Simulation summary

MnVO4 (Imma), (112) surface, ending in half a plane of O over half a plane of Mn, half a plane of O and O by r2SCAN+U -> filled surface states above valence top 0.23 eV, empty surface states below conduction bottom 0.32 eV, tensile surface stress averaged over directions -0.4 N/m
Zr3Rh2Ir (Cmmm) by r²SCAN -> unscreened plasma energy of free electrons 6.15 eV, least unscreened plasma energy over polarisations 5.48 eV, lowest plasmon 11.49 eV, plasmonic quality −ε1/ε2 at 633 nm 0.47, sunlight absorbed by an opaque piece 38 %, daylight through a 10 nm film 45 %
I4/mmm OsAl2(001) on I-42d MgSiAs2(110) by r2SCAN+rVV10 with HSE06 band edges -> valence offset (film less substrate) 0.57 eV, conduction offset (film less substrate) -0.15 eV
CuZnGa2 (Cmcm) by HSE12+SOC -> calculated band gap 0.0 eV
SrAg2Sn2 (I4/mmm) by r²SCAN -> highest phonon frequency 180 cm-1
Pb(N3)Cl (P21/m) by r²SCAN -> elastic constant (C44) 29.4 GPa, elastic constant (C55) 16.5 GPa, elastic constant (C66) 26.0 GPa, elastic constant (C15) -7.6 GPa, elastic constant (C25) 1.4 GPa, elastic constant (C35) -4.8 GPa
LaNiCu (P-6m2) by r²SCAN -> volume 20 Å³ per atom
alpha-quartz silica, Mg_Si–F_i by HSE (remark: Mg_Si–F_i(-3) may not be converged; Mg_Si–F_i can rearrange into a lower defect; F_i can rearrange into a lower defect) -> binding energy (positive if they attract) (Mg_Si(-2) + F_i(-1) → Mg_Si–F_i(-3)) -1.21 eV